Computed values

compound, space group, theory, magnetic polarization J [T], electron spin polarisation at εF [%]
Hf3Zr3Co4, Amm2, r²SCAN, 0.018, 5